First-principles data

Q: What does r2SCAN meta-GGA give for Nb2Pd9Sb (P4/mmm)?
A: The shortest Nb–Pd distance is 2.69 Å, the nearest-neighbour Pd–Pd distance is 2.75 Å and the shortest Pd–Sb distance is 2.80 Å.

Q: What does r2SCAN+rVV10 give for Y4AsTe3 (I4/mmm, no. 139)?
A: The As-site V_zz is -7.62 ×10²¹ V/m², the EFG asymmetry (As) is 0.00, the As NQCC (absolute value) is 57.3 MHz and the position of the highest-frequency peak in the arsenic NQR spectrum is 28.7 MHz.